tetragonal Ge2 Mo1 Zr2 in P4/mbm, #127, +3% biaxial strain in the (100) plane, other dimensions held by PBEsol+DMFT → Sommerfeld coefficient γ 3.770 mJ/(mol K²)
rhombohedral Fe3 Mn1 Si4 in R3, #146 by PBEsol+DMFT → Sommerfeld coefficient γ 35.576 mJ/(mol K²)
trigonal Mo2 S1 Se2 Te1 in P3m1, #156 by PBEsol+DMFT → Sommerfeld coefficient γ 5.496 mJ/(mol K²)
trigonal Ni4 Pt1 Rh5 in P3m1, #156, -3.6% uniaxial strain along [0001] by PBEsol+DMFT → Sommerfeld coefficient γ 69.88 mJ/(mol K²)
rhombohedral Ni1 Pt1 in R3̄m, #166 by PBEsol+DMFT → Sommerfeld coefficient γ 24.10 mJ/(mol K²); vs experiment: Pt0.5Ni0.5 (alloy, disordered fcc, Fm-3m): Sommerfeld coefficient = 12.81 mJ/(mol K²) (polycrystal, disordered, low-temperature specific heat)
rhombohedral Co1 In2 Ni1 Sb2 (112̄0) surface in R3m, #160, 4.3 Å film by PBEsol+DMFT → Sommerfeld coefficient γ 18.630 mJ/(mol K²)
tetragonal Au1 Ni2 Pd9 in P4/mmm, #123, at 6 GPa by PBEsol+DMFT → Sommerfeld coefficient γ 50.03 mJ/(mol K²)
tetragonal Si4 Ta1 V1 in P4/nmm, #129, 2 + 2 superlattice by PBEsol+DMFT → Sommerfeld coefficient γ 5.118 mJ/(mol K²)
Zr3TiAs4 in P3m1 by PBEsol+DMFT → Sommerfeld coefficient γ 7.496 mJ/(mol K²)
trigonal Pd2 Sb2 Y1 Zr1 in P3̄m1, #164 by PBEsol+DMFT → Sommerfeld coefficient γ 6.702 mJ/(mol K²)
orthorhombic Co1 Sm1 Y1 in Immm, #71, +0.5% biaxial strain in the (100) plane by PBEsol+DMFT → Sommerfeld coefficient γ 9.912 mJ/(mol K²)
orthorhombic Mo2 Ta1 W1 in Immm, #71 by PBEsol+DMFT → Sommerfeld coefficient γ 3.944 mJ/(mol K²)
monoclinic B1 C1 Ni2 in P2₁/m, #11 by PBEsol+DMFT → Sommerfeld coefficient γ 4.940 mJ/(mol K²)
MnCr2Co3 in C2/m by PBEsol+DMFT → Sommerfeld coefficient γ 22.152 mJ/(mol K²)
MoSi2C3 in P3m1 by PBEsol+DMFT → Sommerfeld coefficient γ 3.498 mJ/(mol K²)
orthorhombic Mo1 O8 Tl2 W1 in Immm, #71 by PBEsol+DMFT → Sommerfeld coefficient γ 18.07 mJ/(mol K²)
hexagonal Al3 Ru1 Ta2 in P6₃/mmc, #194 by PBEsol+DMFT → Sommerfeld coefficient γ 11.064 mJ/(mol K²)
tetragonal Pt2 Rh1 Sn1 in P4/mmm, #123 by PBEsol+DMFT → Sommerfeld coefficient γ 7.088 mJ/(mol K²)
hexagonal vanadium digermanide (VGe2) in P6₂22, #180, on the lattice of TiGe2 by PBEsol+DMFT → Sommerfeld coefficient γ 9.783 mJ/(mol K²)
rhombohedral Hf2 S6 V1 in R3̄, #148, at 3 GPa by PBEsol+DMFT → Sommerfeld coefficient γ 38.043 mJ/(mol K²)
PtCoAl in C2/m by PBEsol+DMFT → Sommerfeld coefficient γ 22.638 mJ/(mol K²)
orthorhombic Ir1 Ru1 Si2 in Pmn2₁, #31 by PBEsol+DMFT → Sommerfeld coefficient γ 2.720 mJ/(mol K²)
MoNbAs3 in C2/m by PBEsol+DMFT → Sommerfeld coefficient γ 5.590 mJ/(mol K²)
cubic Al1 Mo1 Ni1 W1 in F4̄3m, #216 by PBEsol+DMFT → Sommerfeld coefficient γ 9.428 mJ/(mol K²)